Simulation summary

crystal	symmetry	method	remark	formation energy [eV per atom]	experiment
MnSbTe	P3m1	r2SCAN+rVV10	-	-0.2	-
ordered CdTe0.5S0.5	P-4m2	r2SCAN+rVV10	-	-0.6	-
KNb6Te8	P-3	r2SCAN+rVV10	-	-0.6	-
Mg4Pd2PtAu	R-3m	r²SCAN	-	-0.7	-
YAu3Ga2	C2/m	r2SCAN-L	doubtful: it includes the strain energy of another functional's geometry	-0.5	-
Ag2Ni2RhO6	C2/m	r2SCAN+U	-	-0.8	-
Rb2CrI4	I4/mmm	r2SCAN+U+rVV10	-	-1.2	-
YAl2InN4	C2/m	SCAN	doubtful: it includes the strain energy of another functional's geometry	-1.1	-
LaHfSn3	P6_3/mmc	r²SCAN	-	-0.6	-
SrPd3Au2	P6/mmm	LDA	-	-0.5	-
ordered CdTe0.2S0.8	I-4m2	r²SCAN	-	-0.7	-
Pd2Si	P-62m	BEEF-vdW	-	-0.6	formation enthalpy = -240 kJ/mol (298 K)
Au2ZnSiTe4	I-4	HSE06	-	-0.2	-
Li2Ba8Mn2WTe3O24	R3m	r2SCAN+U	-	-2.5	-
MgAgGa2	C2/c	r²SCAN	-	0.0	-
Ca3Al2Sn2	Immm	r²SCAN	-	-0.6	-
Fe3AlSi2	P6/mmm	r²SCAN	-	-0.2	-
Ba2MgZrSe5	Cmc21	r2SCAN+rVV10	-	-1.9	-
AgGeTeS	Cm	r2SCAN+rVV10	-	-0.1	-
BaSrMgS2Br2	Cmcm	PET-MAD-S 1.6 (machine-learned potential)	-	-2.3	-
Ba2AsBr	R-3m	PBEsol+D3(BJ)	-	-1.9	-
paraelectric antimony sulfide iodide	Pnma	HSE06, corrected for spin-orbit coupling	-	-0.3	SbSI (phase not stated): formation enthalpy = -25.4 kcal/mol (vapour pressure measurement)
half-Heusler HfPtSn	-	r2SCAN+D4	-	-1.1	-
CuHgPdO4	Imma	r2SCAN+U	-	-0.6	-
Ga2BAs3	P3m1	PBEsol	-	0.0	-
CsMgSb	P4/nmm	PET-OMAD-S (machine-learned potential)	-	-0.6	-
wurtzite BeO	P63mc	PBE	-	-2.7	formation enthalpy = -3.166 eV/atom (298 K)
HfAlS2	R-3m	MS1	-	-1.0	-
TiPd5Si	P4/mmm	r²SCAN	-	-0.7	-
ordered ZrAl1.5Ga0.5	Fmmm	MACE-MPA-0 (machine-learned potential)	-	-0.5	-
Ag3OF	P2_1/c	r²SCAN	-	-0.5	-
HfPt6Zn	P4/mmm	r²SCAN	-	-0.8	-